compound, space group, method, remark, result
Fe₃Cu₂, R3̄m, EAM (force field), not the ground state, "volume of the unit cell (hexagonal axes, 15 atoms) 177.9 Å³"
Be₄SiAs, Cmmm, r2SCAN meta-GGA, -, volume of the unit cell 177.6 Å³; number of formula units Z 2; volume per atom 14.80 Å³
ilmenite KSbO₃, -, r2SCAN+rVV10, -, volume of the unit cell (hexagonal axes) 455.1 Å³; number of formula units Z 6
open-framework Si (Si24), Cmcm, r2SCAN meta-GGA, -, volume of the unit cell (24 atoms) 520.8 Å³